DFT results

| formula | symmetry | theory | remark | highest optical phonon frequency at Γ [cm⁻¹] |
|---|---|---|---|---|
| TiNbCr4 | F-43m | r²SCAN | without LO-TO splitting | 417 |